Computed values

[r2SCAN] LaHfTaO6 [P-31c]: constant-volume heat capacity at 50 K = 36.9 J/(mol K), constant-volume heat capacity at 100 K = 79.2 J/(mol K), constant-volume heat capacity at 200 K = 140.4 J/(mol K), constant-volume heat capacity at 298 K = 174.6 J/(mol K), constant-volume heat capacity at 600 K = 208.8 J/(mol K), constant-volume heat capacity at 1000 K = 218.7 J/(mol K)
[r2SCAN] CdGePAs [I2_12_12_1, No. 24]: frequency of the lowest Γ-point optical mode (negative values denote imaginary frequencies) = 54.10 1/cm, mean coefficient of linear thermal expansion at T = 300 K = 5.749 10⁻⁶/K, Grüneisen γ(300 K) = 0.731, C_p at 300 K = 92.00 J/(mol K), entropy S at T = 298.15 K = 133.52 J/(mol K)
[a learned potential, harmonic, on a structure that the potential relaxed and DFT didn't] La2YTa2SbO12 [C2/c]: upper-to-lower edge frequency ratio of the lowest phonon band gap (machine-learning potential, 1 if no gap) = 1.05, E_ZP (ML potential) = 67.0 meV per atom, MLIP vibrational entropy S_vib at 298 K = 356 J/(mol K)
[PBEsol+DMFT] VSe4 [P4/mcc, No. 124], on the lattice of NbSe4: Sommerfeld coefficient γ = 6.210 mJ/(mol K²)